Formula, Space group, System, Method, Remark, Result
IrBaSi, "P4/nmm, No. 129", -, "the Boltzmann equation for a metal (on r2SCAN's electron-phonon coupling, with PBEsol's spin-orbit correction)", relaxed again to a c axis 7% longer than its try's, "electron MFP at room temperature (r²SCAN, incl. SOC correction if any) 6.9 nm; r2SCAN electron-phonon resistivity at room temperature, SOC-corrected where applicable 47.43 μΩ·cm"
PdRb2Se2(010) slab, "Immm, No. 71", "outermost layer Se, subsurface Rb2Pd, from the bulk band edges", r2SCAN+rVV10, -, surface ionization potential 5.0 eV
PdBi2O4, "P4/ncc, No. 130", -, DFT-r2SCAN, -, theoretical E_g^dir 0.81 eV; theoretical band gap in the presence of spin-orbit coupling 0.25 eV
AlYTeO6, "P-31c, No. 163", -, DFT-r2SCAN, -, n(Te 5p) per atom summed over filled states 1.3; Te 5p-band center vs. VBM (occupied states) -4.97 eV; n(O 2p) per atom summed over filled states 5.0; O 2p-band center vs. VBM (occupied states) -2.09 eV
Ir2Sc7Se2, "Imm2, No. 44", -, DFT-r2SCAN, -, imaginary part of the dielectric constant due to interband transitions at 0.5 eV 47; imaginary part of the dielectric constant due to interband transitions at 0.75 eV 38; imaginary part of the dielectric constant due to interband transitions at 1 eV 32; imaginary part of the dielectric constant due to interband transitions at 1.25 eV 27; imaginary part of the dielectric constant due to interband transitions at 1.5 eV 19; imaginary part of the dielectric constant due to interband transitions at 2 eV 13
CaYCuSeS2, Cmcm, -, DFT-r2SCAN, -, ΔE_f -1.8 eV atom⁻¹
TlHf2C MAX phase, -, -1.5% uniaxial strain parallel to [0001], DFT-HSE06, -, theoretical bandgap 0.0 eV
TiMgSiO5, "Cc, No. 9", -, DFT-r2SCAN, -, position of the strongest Raman peak 101 cm⁻¹; percentage of the total Raman spectral area in the strongest line 53; Raman efficiency dS/dΩ of the most intense line 1800 ×10⁻⁹ per cm per sr; total Raman scattering efficiency S 3300 ×10⁻⁹ per cm per sr; mean optical dielectric constant 3.90
Ta3Sb2, "R-3m, No. 166", -, DFT (LDA), -, theoretical bandgap 0.0 eV
ordered GaP0.8As0.2(100) slab, "I-4m2, No. 119", 7.8 Å slab, DFT-HSE06, -, surface ionization potential 5.7 eV
ordered Cs1.5Rb0.5NiO2, "Amm2, No. 38", -, r2SCAN+rVV10, -, cell volume per atom 25 Å³/atom
AgZnGaS3, Cm, "interstitial H, in the growth that favours it most", r2SCAN with HSE06 band edges, -, defect formation energy at the valence band maximum (q = +1) 0.38 eV; defect formation energy at the valence band maximum (q = -1) 3.51 eV
SrMgAg2, P63/mmc, -, DFT-r2SCAN, -, Mg quadrupolar coupling constant C_Q (absolute value) 10.7 MHz; frequency of the uppermost Mg NQR line 3.22 MHz; electric field gradient (EFG) V_zz at silver nuclei 7.33 ×10²¹ V/m²; η of the EFG at Ag 0.00
DyTlSe2, "R-3m, No. 166", "Mg substituting for Dy, defect formation energy minimized over growth conditions", r2SCAN+rVV10 with HSE06 band edges, -, formation energy with the Fermi level at midgap -0.69 eV
AgCe2Li3Se6, "C2/m, No. 12", -, r2SCAN with spin–orbit coupling, -, magnitude of the valence-band spin splitting 0.00 meV; spin-splitting parameter α of the valence band 0.00 eV Å; conduction-band spin splitting 0.00 meV; k-linear conduction-band spin-splitting coefficient 0.00 eV Å
GaPt3Na2, "R-3m, No. 166", -, DFT-r2SCAN, -, Fermi-level DOS projected onto Pt 5d orbitals (per eV per Pt atom) 0.32; Fermi-level DOS projected onto Ga 4s orbitals (per eV per Ga atom) 0.13; Fermi-level DOS projected onto Ga 4p orbitals (per eV per Ga atom) 0.45
vanadia (V2O5), "P4/n, No. 85", (102) slab, DFT-r2SCAN, -, γ_surf 0.2 J/m^2
NpPrCs2O6, "Fm-3m, No. 225", -, DFT-HSE06, 4f levels left out, theoretical bandgap 3.0 eV
MgCu2SiSe4, "Pmn21, No. 31", -, DD-r2SCANH with spin-orbit coupling, -, theoretical bandgap 2.3 eV
CuBi2F8, C2/m, -, DFT-PBEsol, doubtful, unit-cell parameter a 14.96 Å
Ge0.19Te0.42S0.39 glass, -, -, r2SCAN with HSE06's shift, a learned potential made the glass, n at 1550 nm 3.285
V2LiO5, "Pmn21, No. 31", -, r2SCAN+U and HSE06, -, elastic tensor component C44 20.9 GPa; elastic tensor component C55 43.9 GPa; elastic tensor component C66 20.7 GPa
ScB2/AlP (110), -, -, r2SCAN with HSE06 band edges, this method failed its lab check, Schottky barrier to the conduction band 0.66 eV; Schottky barrier to the valence band 1.60 eV
Al2SiO, "I-42d, No. 122", -, HSE06 with spin–orbit coupling, -, "intrinsic charge-carrier density (n_i, 300 K) 5e+19 cm^-3; intrinsic charge-carrier density (n_i, 600 K) 7.1e+19 cm^-3; intrinsic charge-carrier density (n_i, 900 K) 1e+20 cm^-3"